{"compound": "MoPd2(0001)", "space_group": "R-3m", "system": "film thickness 13.5 Å", "method": "HSE06 hybrid DFT", "remark": "doubtful: it includes the strain energy of another functional's geometry", "specific surface energy [J/m2]": 1.0}